First-principles data

Zr2Pd2InBi in I-42d (at 600 K) was studied in r²SCAN, where its cubic-to-harmonic force ratio in percent at classical thermal displacements equals 21, its Γ$_{4ph}$ as a percentage of Γ$_{total}$ for heat-carrying phonons equals 6 and its percentage of κ$_{lat}$ carried by phonon coherences equals 5. tetragonal barium cobalt vanadate in I4$_1$/acd (temperature: 600 K) was studied in r2SCAN+U, where its cubic-to-harmonic force ratio in percent at classical thermal displacements equals 21, its Γ$_{4ph}$ as a percentage of Γ$_{total}$ for heat-carrying phonons equals 11 and its percentage of κ$_{lat}$ carried by phonon coherences equals 43. Within r²SCAN, orthorhombic RhSn$_2$ in Cmce (temperature: 300 K) is found to have a cubic-to-harmonic force ratio in percent at classical thermal displacements of 20, a Γ$_{4ph}$ as a percentage of Γ$_{total}$ for heat-carrying phonons of 6 and a percentage of κ$_{lat}$ carried by phonon coherences of 6. Within r2SCAN+rVV10, hexagonal ordered W$_{0.5}$Mo$_{0.5}$Se$_{1.5}$S$_{0.5}$ in P$\bar{6}$m2 (temperature: 300 K) is found to have a cubic-to-harmonic force ratio in percent at classical thermal displacements of 12, a Γ$_{4ph}$ as a percentage of Γ$_{total}$ for heat-carrying phonons of 2 and a percentage of κ$_{lat}$ carried by phonon coherences of 0.00. rhombohedral copper germanate in R$\bar{3}$ (temperature: 600 K) was studied in r²SCAN, where its cubic-to-harmonic force ratio in percent at classical thermal displacements equals 23, its Γ$_{4ph}$ as a percentage of Γ$_{total}$ for heat-carrying phonons equals 38 and its percentage of κ$_{lat}$ carried by phonon coherences equals 33. Within r2SCAN+U, rhombohedral ZnNiFe$_4$O$_8$ in R3m (temperature: 600 K) is found to have a cubic-to-harmonic force ratio in percent at classical thermal displacements of 24, a Γ$_{4ph}$ as a percentage of Γ$_{total}$ for heat-carrying phonons of 9 and a percentage of κ$_{lat}$ carried by phonon coherences of 7. Within r²SCAN, trigonal BaVTeO$_6$ in P$\bar{3}$1c (temperature: 300 K) is found to have a cubic-to-harmonic force ratio in percent at classical thermal displacements of 14, a Γ$_{4ph}$ as a percentage of Γ$_{total}$ for heat-carrying phonons of 5 and a percentage of κ$_{lat}$ carried by phonon coherences of 9. Within r2SCAN+rVV10, niobium trisulfide-HP in P2$_1$/m (temperature: 300 K) is found to have a cubic-to-harmonic force ratio in percent at classical thermal displacements of 14, a Γ$_{4ph}$ as a percentage of Γ$_{total}$ for heat-carrying phonons of 4 and a percentage of κ$_{lat}$ carried by phonon coherences of 3. half-Heusler ZrIrAs in F-43m (at 600 K) was studied in r²SCAN, where its cubic-to-harmonic force ratio in percent at classical thermal displacements equals 18, its Γ$_{4ph}$ as a percentage of Γ$_{total}$ for heat-carrying phonons equals 8 and its percentage of κ$_{lat}$ carried by phonon coherences equals 1. orthorhombic LiSrBi in Pnma (temperature: 300 K) was studied in r2SCAN+rVV10, where its cubic-to-harmonic force ratio in percent at classical thermal displacements equals 19, its Γ$_{4ph}$ as a percentage of Γ$_{total}$ for heat-carrying phonons equals 17 and its percentage of κ$_{lat}$ carried by phonon coherences equals 3. Ba2HfO4 in I4/mmm (at 300 K) was studied in r²SCAN, where its cubic-to-harmonic force ratio in percent at classical thermal displacements equals 15, its Γ$_{4ph}$ as a percentage of Γ$_{total}$ for heat-carrying phonons equals 13 and its percentage of κ$_{lat}$ carried by phonon coherences equals 6. monoclinic Ba$_2$TiSe$_4$ in P2$_1$/m (temperature: 300 K) was studied in r2SCAN+rVV10, where its cubic-to-harmonic force ratio in percent at classical thermal displacements equals 18, its Γ$_{4ph}$ as a percentage of Γ$_{total}$ for heat-carrying phonons equals 15 and its percentage of κ$_{lat}$ carried by phonon coherences equals 15. BaHfGe2O7 in C2 (at 300 K) was studied in r²SCAN, where its cubic-to-harmonic force ratio in percent at classical thermal displacements equals 15, its Γ$_{4ph}$ as a percentage of Γ$_{total}$ for heat-carrying phonons equals 7 and its percentage of κ$_{lat}$ carried by phonon coherences equals 6. monoclinic CuAuF$_6$ in P2$_1$/c (temperature: 300 K) was studied in r²SCAN, where its cubic-to-harmonic force ratio in percent at classical thermal displacements equals 21, its Γ$_{4ph}$ as a percentage of Γ$_{total}$ for heat-carrying phonons equals 9 and its percentage of κ$_{lat}$ carried by phonon coherences equals 11. Cu6TiMoSe8 in P-42m (at 600 K) was studied in r²SCAN, where its cubic-to-harmonic force ratio in percent at classical thermal displacements equals 28, its Γ$_{4ph}$ as a percentage of Γ$_{total}$ for heat-carrying phonons equals 16 and its percentage of κ$_{lat}$ carried by phonon coherences equals 5. orthorhombic BeSnN$_2$ in Pna2$_1$ (temperature: 300 K) was studied in r²SCAN, where its cubic-to-harmonic force ratio in percent at classical thermal displacements equals 13, its Γ$_{4ph}$ as a percentage of Γ$_{total}$ for heat-carrying phonons equals 1 and its percentage of κ$_{lat}$ carried by phonon coherences equals 1. monoclinic TaOI$_2$ in C2/m (temperature: 600 K) was studied in r2SCAN+rVV10, where its cubic-to-harmonic force ratio in percent at classical thermal displacements equals 23, its Γ$_{4ph}$ as a percentage of Γ$_{total}$ for heat-carrying phonons equals 17 and its percentage of κ$_{lat}$ carried by phonon coherences equals 2. Bi2Se2S in R3m (at 300 K) was studied in r2SCAN+rVV10, where its cubic-to-harmonic force ratio in percent at classical thermal displacements equals 19, its Γ$_{4ph}$ as a percentage of Γ$_{total}$ for heat-carrying phonons equals 8 and its percentage of κ$_{lat}$ carried by phonon coherences equals 7. Within r2SCAN+U, monoclinic La$_2$MnGaO$_6$ in P2$_1$/c (temperature: 600 K) is found to have a cubic-to-harmonic force ratio in percent at classical thermal displacements of 21, a Γ$_{4ph}$ as a percentage of Γ$_{total}$ for heat-carrying phonons of 11 and a percentage of κ$_{lat}$ carried by phonon coherences of 32. Within r2SCAN+rVV10, Sr5Bi3F in I4/mcm (at 300 K) is found to have a cubic-to-harmonic force ratio in percent at classical thermal displacements of 19, a Γ$_{4ph}$ as a percentage of Γ$_{total}$ for heat-carrying phonons of 14 and a percentage of κ$_{lat}$ carried by phonon coherences of 19. orthorhombic ScMoO$_4$ in Pbcn (temperature: 600 K) was studied in r2SCAN+U, where its cubic-to-harmonic force ratio in percent at classical thermal displacements equals 21, its Γ$_{4ph}$ as a percentage of Γ$_{total}$ for heat-carrying phonons equals 7 and its percentage of κ$_{lat}$ carried by phonon coherences equals 26. Within r²SCAN, Na2BeGeO4 in P21/c (at 600 K) is found to have a cubic-to-harmonic force ratio in percent at classical thermal displacements of 23, a Γ$_{4ph}$ as a percentage of Γ$_{total}$ for heat-carrying phonons of 22 and a percentage of κ$_{lat}$ carried by phonon coherences of 36. rhombohedral potassium hexahydroxoplumbate(IV) in R$\bar{3}$ (temperature: 300 K) was studied in r²SCAN, where its cubic-to-harmonic force ratio in percent at classical thermal displacements equals 22. Within r²SCAN, orthorhombic Ca$_2$GaRhO$_5$ in Cmc2$_1$ (temperature: 300 K) is found to have a cubic-to-harmonic force ratio in percent at classical thermal displacements of 16, a Γ$_{4ph}$ as a percentage of Γ$_{total}$ for heat-carrying phonons of 7 and a percentage of κ$_{lat}$ carried by phonon coherences of 7. monoclinic Mg$_3$VO$_4$ in P2/c (temperature: 600 K) was studied in r2SCAN+U, where its cubic-to-harmonic force ratio in percent at classical thermal displacements equals 19 and its Γ$_{4ph}$ as a percentage of Γ$_{total}$ for heat-carrying phonons equals 11. Within r2SCAN+U, triclinic CuMn$_2$(PO$_4$)$_2$ in P$\bar{1}$ (temperature: 300 K) is found to have a cubic-to-harmonic force ratio in percent at classical thermal displacements of 14, a Γ$_{4ph}$ as a percentage of Γ$_{total}$ for heat-carrying phonons of 8 and a percentage of κ$_{lat}$ carried by phonon coherences of 4. Within r²SCAN, tetragonal LiGdCl$_4$ in I4$_1$/a (temperature: 300 K) is found to have a cubic-to-harmonic force ratio in percent at classical thermal displacements of 20, a Γ$_{4ph}$ as a percentage of Γ$_{total}$ for heat-carrying phonons of 9 and a percentage of κ$_{lat}$ carried by phonon coherences of 16. Within r2SCAN+U, rhombohedral MgNiO$_3$ in R$\bar{3}$ (temperature: 600 K) is found to have a cubic-to-harmonic force ratio in percent at classical thermal displacements of 17, a Γ$_{4ph}$ as a percentage of Γ$_{total}$ for heat-carrying phonons of 7 and a percentage of κ$_{lat}$ carried by phonon coherences of 4. GaSbO3 in R-3 (at 600 K) was studied in r2SCAN+rVV10, where its cubic-to-harmonic force ratio in percent at classical thermal displacements equals 22, its Γ$_{4ph}$ as a percentage of Γ$_{total}$ for heat-carrying phonons equals 7 and its percentage of κ$_{lat}$ carried by phonon coherences equals 4. Within r²SCAN, γ-yttrium pyrosilicate in P2$_1$/c (temperature: 600 K) is found to have a cubic-to-harmonic force ratio in percent at classical thermal displacements of 19, a Γ$_{4ph}$ as a percentage of Γ$_{total}$ for heat-carrying phonons of 19 and a percentage of κ$_{lat}$ carried by phonon coherences of 20. zircon-type thulium vanadate (temperature: 300 K) was studied in r²SCAN, where its cubic-to-harmonic force ratio in percent at classical thermal displacements equals 14, its Γ$_{4ph}$ as a percentage of Γ$_{total}$ for heat-carrying phonons equals 6 and its percentage of κ$_{lat}$ carried by phonon coherences equals 5. rhombohedral Tm$_6$UO$_{12}$ in R$\bar{3}$ (temperature: 600 K) was studied in r²SCAN, where its cubic-to-harmonic force ratio in percent at classical thermal displacements equals 19, its Γ$_{4ph}$ as a percentage of Γ$_{total}$ for heat-carrying phonons equals 22 and its percentage of κ$_{lat}$ carried by phonon coherences equals 24.